Computed values

compound	space group	system	theory	remark	result
CaLaNS	R3m, rhombohedral	-	DFT (r2SCAN)	-	enthalpy of formation -1.9 eV/atom
Ba3Si2B6O16	P-1	-	DFT (r2SCAN)	-	G-modulus 50.6 GPa; Young's modulus 127 GPa; Poisson ratio 0.26; crystal density 4.22 g/cm^3; modulus of hydrostatic compression 84.5 GPa; elastic anisotropy (universal index) 1.1
barium trisulfide	P-421m, tetragonal	Ba-site vacancy (VBa), in the growth that favours it most	r2SCAN+rVV10 with HSE06 band edges	further charges may be stable	defect formation energy at mid-gap 0.71 eV
MoNi14Pt intermetallic	Amm2, orthorhombic	-	DFT (r2SCAN)	-	N(EF) 1.05 per eV per atom
tungsten titanium molybdenum sulfide W2TiMoS8	Pmm2, orthorhombic	neutral S-site vacancy (VS) (next to 2 Ti and 1 W), 24-atom cell	HSE06+D3(BJ)	doubtful: the average over energy may be far from the value at the Fermi level itself, and can even change the other way	D(E) averaged from about 0.4 eV below to about 0.4 eV above EF 0.090 states/eV per atom
V2Co3Rh3	Pmmm	-	DFT (r2SCAN)	-	elastic stiffness C44 185 GPa; elastic stiffness C55 160 GPa; elastic stiffness C66 158 GPa
cubic CaAuBi	-	-	r2SCAN + SOC	The undoped crystal's own electrons and holes change the coefficient by 10 μV/K or more up to 10²⁰ per cm³ at 300 K, up to 10²⁰ at 600 K and up to 10²⁰ at 900 K, and the second set's often at heavier doping and lower temperature too. Those values, of which some even have their sign reversed, hang on the overlap, and on giving electrons and holes the same relaxation time. r2SCAN can close a real gap. HSE06 gives these bands no gap	Seebeck coefficient S (undoped, DOS scattering, 300 K) -22 μV/K; Seebeck coefficient S (undoped, DOS scattering, 600 K) -22 μV/K; Seebeck coefficient S (undoped, DOS scattering, 900 K) -16 μV/K
Mg2ZnCdO4	I-4	-	DFT (PBEsol)	-	lowest Γ-point phonon frequency excluding acoustic modes (imaginary reported as negative) 118.8 cm⁻¹; ⟨ε∞⟩ 4.157; long-wavelength refractive index n∞ averaged over polarisation directions 2.039; birefringence (ne − no) 0.013
barium palladium tin phosphide BaPd4SnP2	P4/mmm, tetragonal	-	DFT (r2SCAN)	-	width of the photon-energy range with hyperbolic dispersion 0.00 eV; mean interband ε″ (800–2500 nm) 24
rubidium sodium rhenium oxide Rb2Na3ReO6	C2/m, monoclinic	Na-on-Rb antisite (NaRb), in the growth that favours it most	r2SCAN with HSE06 band edges	-	charge-state +2 formation energy (EF at the VB maximum) -1.84 eV; charge-state +1 formation energy (EF at the VB maximum) -1.24 eV; charge-state 0 formation energy (EF at the VB maximum) -0.02 eV; charge-state -1 formation energy (EF at the VB maximum) 3.67 eV
Pd6Cu5Ge	Cmmm	(010) surface, 18.9 Å film	PET-OMAD-S (machine-learned potential)	-	surface formation energy 1.6 J/m^2
iron nickel copper nitride Fe2NiCuN	P4/mmm, tetragonal	-	r2SCAN + SOC	-	nickel orbital moment m_orb for S ∥ c 0.037 Bohr magnetons; copper orbital moment m_orb for S ∥ c 0.004 Bohr magnetons; nitrogen orbital moment m_orb for S ∥ c 0.002 Bohr magnetons; μ_orb of Ni (spins ∥ [110]) 0.010 Bohr magnetons
Ca12MgAg6 intermetallic	Im-3, cubic	-	DFT (r2SCAN)	-	N_3d(EF) of Ca in states/(eV·Ca atom) 0.76; N_4d(EF) of Ag in states/(eV·Ag atom) 0.023
K2BaP2O7	R32, rhombohedral	-	DFT (r2SCAN)	-	electron effective mass 0.54 mₑ
MgPt2Ag intermetallic	I4/mmm, tetragonal	-	DFT (r2SCAN)	-	absorptive part of the interband relative permittivity at 3 eV 10; absorptive part of the interband relative permittivity at 5 eV 5.4
HZO	Pc, monoclinic	complex of Sc on the Hf site and La on the Zr site (ScHf–LaZr), an ordered alloy	PBE0	the host may rearrange around La_Zr–Sc_Hf(+2); the host may rearrange around La_Zr–Sc_Hf(+1)	trap level Et − Ev (+1/+2) 0.77 eV
copper zinc palladium oxide CuZnPdO4	Imma, orthorhombic	-	DFT (r2SCAN)	-	maximum phonon frequency 662 cm⁻¹; zone-center wavenumber νLO of the highest longitudinal mode 638 cm⁻¹; phonon band center 361 cm⁻¹; Debye temperature from the first moment of the phonon density of states 693 K; largest gap in the phonon spectrum 0 cm⁻¹; ZPE 67.2 meV/atom
Mg4NiGa intermetallic	C2/c, monoclinic	-	DFT (r2SCAN)	-	ρλ product along the least favorable axis 20.7 ×10⁻¹⁶ Ω m²
Ga2Al4N3P3	Cm, monoclinic	-1% biaxial strain in the (100) plane	DFT (r2SCAN)	-	mean atomic volume 15 A^3/atom
Al34.3La4Ba2O59.6 glass	-	-	r2SCAN+rVV10	a learned potential made the glass	mass per unit volume 3.730 g/cm^3; Young's modulus 128.056 GPa; avg. CN of cations 4.921; avg. bond length 1.996 Å; formation energy per atom -3.298 eV/atom
ZrSiO4 glass	-	W on the Zr site (WZr), mean over sites	hybrid DFT (HSE06)	this method failed its lab check; a learned potential made the glass	trap level Et − Ev (+1/+2) 2.74 eV; trap depth Ec − Et (+1/+2) 2.83 eV; trap level Et − Ev (0/+1) 3.70 eV; trap depth Ec − Et (0/+1) 1.87 eV; trap level Et − Ev (−1/0) 4.61 eV; trap depth Ec − Et (−1/0) 0.96 eV
P-3m1 CaZn2P2(10-11) on R-3m KBiS2(10-11)	-	-	r2SCAN+rVV10	-	work of separation W_sep 0.587 J/m^2; closest atomic contact across the interface 2.81 Å; dipole potential step across the interface 0.470 eV
calcium manganese iridium oxide Ca3Mn2Ir2O12	P1, triclinic	-	r2SCAN+U	-	incompressibility 139 GPa
NaV2Br6	C2/m	-	r2SCAN+U+rVV10	-	magnetic moment on the vanadium atom 2.25 Bohr magnetons